First-principles data

With LDA, we obtain for ordered CdSe0.5Te0.5 (P-4m2, No. 115) (ε_[100] = +1%, uniaxial) an electron effective mass m* of 0.04 m_e.
Calculations on MgCdZn2O4 (P-42m, No. 111) with PBEsol yield a lowest ω_opt(Γ) (< 0 if imaginary) of 100.6 cm^-1.
With HSE06, we obtain for Sr2CdP2 (Cmc21, No. 36) (carriers: both) a hole Fermi surface complexity factor (HSE06) of 1.3, an assured hole Fermi surface complexity factor (HSE06) of 1.3, a smallest HSE06-calculated vertical energy distance from the hole band to the next band near the VB edge of 0.09 eV and an average effective mass of the heavier carrier (HSE06) of 0.56 m_e.
Calculations on HgNiCoF6 (P-31c, No. 163) with r2SCAN+U yield a Ni spin moment magnitude (with SOC) of 1.74 Bohr magnetons, a Co spin moment magnitude (with SOC) of 2.64 Bohr magnetons and a net spin magnetisation including spin-orbit coupling of 1.00 μB per formula unit.
With r2SCAN+rVV10 with HSE06 band edges, we obtain for cubic SrS(100) with a monoclinic TiO(20-1) overlayer, coincidence cell 2 (remark: this method failed a lab check: a barrier's change between two metals on one substrate) an n-type SBH of 0.548 eV and a p-type SBH of 2.87 eV.
Calculations on SbP4O12 (C2/c, No. 15) with r2SCAN yield a ΔH_f of -2.00 eV per atom.
Calculations on Ba3SrSn2O6 (P-3m1, No. 164) with r2SCAN yield a cell volume per atom of 20.1 A^3/atom.
Calculations on Sc3Sb2Te (Immm, No. 71) with r2SCAN yield a phonon cutoff energy of 28 meV.